Zn2GeS4 in I-42m, no. 121 was studied in r2SCAN, where its powder d_eff equals 15.1 pm/V, its maximum SHG coefficient d for parallel pump and harmonic polarizations equals 20.7 pm/V and its Miller's ratio equals 0.172 pm/V.
Within r2SCAN, BaCu3InS4 in Ama2 is found to have a powder d_eff of 16.2 pm/V, a maximum SHG coefficient d for parallel pump and harmonic polarizations of 23.2 pm/V and a Miller's ratio of 0.070 pm/V.
Mg2Zn3SeS4 in I-4m2 was studied in r2SCAN, where its powder d_eff equals 4.92 pm/V, its maximum SHG coefficient d for parallel pump and harmonic polarizations equals 6.72 pm/V and its Miller's ratio equals 0.089 pm/V.
Within r2SCAN, Cu2InAlSe2S2 in P1 is found to have a powder d_eff of 24.5 pm/V, a maximum SHG coefficient d for parallel pump and harmonic polarizations of 50.6 pm/V and a Miller's ratio of 0.083 pm/V.